First-principles data

At the r²SCAN level, the (001) face of orthorhombic Y$_2$Al intermetallic (Pnma) (Y termination above Al) shows a workfunction of 2.83 eV.
According to r2SCAN+rVV10, the inverse perovskite PbBa$_3$O(100) surface (Ba$_2$O termination above BaPb) has a workfunction of 2.62 eV.
According to r²SCAN, the C14 zirconium dialuminide(10$\bar{1}$1) surface (P6$_3$/mmc) (half a layer of Zr termination above ZrAl) has a workfunction of 3.76 eV.
According to r²SCAN, the tetragonal LuB$_2$C$_2$(001) surface (P4/mbm) (Lu termination above B$_2$C$_2$) has a workfunction of 3.85 eV.
According to r²SCAN, the (110) face of tetragonal Ti$_4$NiBi$_2$ intermetallic (I4/mcm) has a workfunction of 4.71 eV.
According to r²SCAN, the (321) face of tetragonal indium selenide (In$_4$Se$_5$) (I4/m) has a workfunction of 4.46 eV.
According to r²SCAN, the HfFe6Ge6-type GdMn6Ge6(11-20) surface has a workfunction of 3.99 eV.
According to r²SCAN, the (301) face of tetragonal Au$_8$Cd intermetallic (I4/mmm) has a workfunction of 4.98 eV.
At the r²SCAN level, the (11-20) surface of ErPdTl (P-62m) (ending in Pd (out of 3 Pd) over 2 Tl) shows a workfunction of 4.32 eV.
According to r²SCAN, the (110) face of tetragonal zirconium titanium indium nitride (Zr$_2$TiInN) (P4/mmm) (2 Zr termination above TiInN) has a workfunction of 3.38 eV.
According to r²SCAN, the rhombohedral ordered Sr$_{0.25}$Ca$_{0.75}$Mg$_2$(0001) surface (R3m) (3 Mg termination above Ca, Mg, Ca, 3 Mg and Ca) has a workfunction of 3.75 eV.
According to PBEsol, the (010) face of orthorhombic zirconium tantalum technetium carbide (Zr$_3$TaTc$_4$C$_4$) (Pma2) has a workfunction of 4.21 eV.
At the r²SCAN level, the (101) face of orthorhombic MnAl$_2$ intermetallic (Immm) shows a workfunction of 4.22 eV.
According to r²SCAN, the (010) surface of Pt2PdAl (Fmmm) (ending in half a plane of Pt over Pt) has a workfunction of 5.03 eV.
At the r²SCAN level, BaRuV2O8(10-10) (P-3m1, no. 164) (14.3 Å thick film) shows a workfunction of 4.71 eV.
Measurements on Pt (Fm-3m) find a work function of 5.65 eV (thermionic). At the PBEsol level, the (001) face of cubic Pt (platinum) (Fm$\bar{3}$m) (slab thickness = 9.8 Å) shows a workfunction of 5.80 eV.